orthorhombic Mn3Fe5 [Cmmm, orthorhombic] | DFT (r2SCAN) | magnetic moment: 1.98 μB per atom
monoclinic TeSeO4 [Cc, monoclinic], chlorine on the oxygen site (Cl_O), site 4a at 0.5 0.25 0.82 | hybrid DFT (HSE06) | transition level above valence band (+1/-1): 2.37 eV | transition level below conduction band (+1/-1): 1.82 eV
rhombohedral ZnBeS2 [R3m, rhombohedral] | DFT (r2SCAN) | shear modulus: 47 GPa | Young's modulus: 119 GPa
Ba3Ta2O8 [I41/a], (101) surface | DFT (r2SCAN) | surface energy: 0.52 J/m²
RbLi2Bi [Pmmn] | DFT (r2SCAN) (remark: doubtful) | hole mass (harmonic mean over directions): 0.255 m_e
orthorhombic NaAg3Cl6 [Cmmm, orthorhombic] | r²SCAN+rVV10 | states at the Fermi level: 0.32 per eV per atom
Fm-3m KF(100) on Pnma Sr3GeO(010) | r²SCAN+rVV10 | shortest distance across: 2.41 Å | interface dipole: -1.55 eV
tetragonal GaRuSbO6 [P4_2nm, tetragonal] | DFT (r2SCAN) | magnetic moment: 0.00 μB per atom
AgZn/6H-SiC(0001) | r²SCAN with HSE06 band edges (remark: this method failed its lab check) | electron barrier: 1.10 eV | hole barrier: 1.81 eV
rhombohedral LiBiSi2O6 [R3, rhombohedral] | hybrid DFT (HSE06) | formation energy: -2.09 eV per atom
tetragonal Ti2RuAl [P4/mmm, tetragonal] | DFT (r2SCAN) | states at the Fermi level per eV per atom of its element (Ti 3d): 1.03 | states at the Fermi level per eV per atom of its element (Ru 4d): 0.42 | states at the Fermi level per eV per atom of its element (Al 3p): 0.055
CuZnGa3 [P-1] | DFT (r2SCAN) | resistivity times mean free path along worst axis: 20.2 ×10⁻¹⁶ Ω m²
monoclinic Cs4PuCl7 [C2/m, monoclinic] | r²SCAN+rVV10 | distance to the next valence band of its spin: 0.18 eV | distance to the valence top of the other spin: 1.76 eV
orthorhombic CoNiIr3In2 [Aem2, orthorhombic] | DFT (r2SCAN) | density: 14.73 g/cm³ | energy above competing phases: 120 meV/atom | cohesive energy: 5.09 eV/atom | states at Fermi level: 0.55 per eV per atom
SnVSe2 [P63/mmc] | DFT (r2SCAN) | calculated band gap: 0.00 eV
orthorhombic Ho2CuB8O16 [Pbam, orthorhombic] | hybrid DFT (HSE06) (remark: 4f levels left out) | calculated band gap: 4.58 eV
orthorhombic SiAs2, oxygen on the arsenic site (O_As), site 4g at 0.17 0.29 0 | r²SCAN+rVV10 with HSE06 band edges | transition level above valence band (+1/0): 0.35 eV | transition level below conduction band (+1/0): 1.15 eV | transition level above valence band (0/-1): 0.96 eV | transition level below conduction band (0/-1): 0.54 eV
NaSi [C2/c] | hybrid DFT (HSE06) | calculated band gap: 1.63 eV
botallackite (Cu2(OH)3Cl) | r²SCAN+rVV10 | magnetic moment: 0.00 μB per atom
InGaS2 [I4/mcm] | PET-OMAD-S (machine-learned potential) | lowest optical phonon at the zone centre (negative if imaginary): 30.73 cm⁻¹
tetragonal CaAu4Zn9 [I4/mcm, tetragonal] | DFT (r2SCAN) | states at Fermi level with spin-orbit coupling: 0.32 per eV per atom
weberite Na2NiGaF7, cadmium on the sodium site (Cd_Na) (site 1 of 2), 1 in 8 | PBEsol+DMFT (remark: not the ground state) | largest lasting moment of a d shell in the paramagnet: 1.934 μB | largest instantaneous moment of a d shell: 1.951 μB
amorphous Si53Zr23Ca18Y6 oxynitride with 17% N | r²SCAN with HSE06's shift (remark: a learned potential made the glass) | calculated Tauc gap: 4.474 eV | refractive index at 633 nm: 1.845
tetragonal Lu2PBi [P4/nmm, tetragonal] | SOGGA11 | formation energy: -1.07 eV per atom